Simulation summary

r²SCAN+rVV10 run on C4H10BrNO [P2_1/c] finished: CBM effective mass = 1.10 m_e
r²SCAN+rVV10 run on Na6ZnBr8 [Fm-3m] finished: CBM effective mass = 0.46 m_e
r2SCAN meta-GGA run on LiRuF6 [P312] finished: CBM effective mass = 5.95 m_e
AM05 run on LaAlGa2O6 [R-3] finished: CBM effective mass = 0.40 m_e
r²SCAN+U run on ScGaCr2O6 [R3] finished: CBM effective mass = 2.10 m_e
HSE06 hybrid DFT run on In2SnS5 [P1] finished: CBM effective mass = 0.31 m_e
DFT (PBEsol) run on Ga3AlSb3As [Cm] (remark: doubtful: the gap is so narrow that the bands may be inverted) finished: CBM effective mass = 0.12 m_e
r²SCAN+rVV10 run on La2Mn2Se5 [Ima2] finished: CBM effective mass = 1.10 m_e
OFR2 run on Mg3BN3 [P4/mmm] finished: CBM effective mass = 0.25 m_e
r2SCAN meta-GGA run on SnPtS4 [Imma] finished: CBM effective mass = 0.45 m_e
r2SCAN meta-GGA run on RbLuP2O7 [P2_1/c] finished: CBM effective mass = 0.52 m_e
r2SCAN meta-GGA run on KCuTiSe3 [P2_1/m] finished: CBM effective mass = 1.20 m_e
DFT (PBEsol) run on PbZn3Te2Se2 [Cmm2] finished: CBM effective mass = 0.24 m_e
rVV10 run on C18H8N4O2 [C2/m], +2% axial strain along [100] at fixed cross-section (remark: doubtful) finished: CBM effective mass = 1.32 m_e
r²SCAN+rVV10 run on Mo3Se2S4 [P-6m2] finished: CBM effective mass = 0.66 m_e
SCAN run on W2MoSe4Te2 [P3m1], +1.5% (0001) biaxial strain finished: CBM effective mass = 0.40 m_e
r2SCAN meta-GGA run on Li2Sc(HPO4)(PO4) [P2_1] finished: CBM effective mass = 14.00 m_e
r2SCAN meta-GGA run on GeS2 [I-42d] finished: CBM effective mass = 1.10 m_e
OFR2 run on Ge2Bi2S2Te3 [R3m] finished: CBM effective mass = 0.24 m_e
r2SCAN meta-GGA run on GaAl4N5 [I-4] (remark: doubtful) finished: CBM effective mass = 0.38 m_e
optPBE-vdW run on LuTaO4 [Cmc2_1] finished: CBM effective mass = 1.69 m_e
r²SCAN+rVV10 run on Cs4CePm3S8 [R-3m] finished: CBM effective mass = 0.56 m_e
r²SCAN+rVV10 run on C3H5KO4 [P21/c] finished: CBM effective mass = 4.90 m_e
DFT (PBEsol) run on CaAg2S2 [I4/mmm] finished: CBM effective mass = 0.14 m_e
r2SCAN meta-GGA run on AcAg2O4 [C2/c] finished: CBM effective mass = 2.60 m_e
DFT (PBEsol) run on Mg4SiGe3N8 [P1] finished: CBM effective mass = 0.27 m_e
r2SCAN meta-GGA run on Cs2LiBiF6 [Fm-3m] finished: CBM effective mass = 1.30 m_e
r2SCAN meta-GGA run on edgarbaileyite (Hg6Si2O7) finished: CBM effective mass = 0.88 m_e
r²SCAN+rVV10 run on FrEuCl3 [I4/mcm] finished: CBM effective mass = 0.37 m_e
r²SCAN+rVV10 run on CsMnS2 [C2/m] finished: CBM effective mass = 1.20 m_e
r²SCAN+D3(BJ) run on CBr3F3Ge [C2/m], pressure: 1 GPa finished: CBM effective mass = 1.58 m_e
r²SCAN+rVV10 run on K3HSe [Pm-3m] finished: CBM effective mass = 0.50 m_e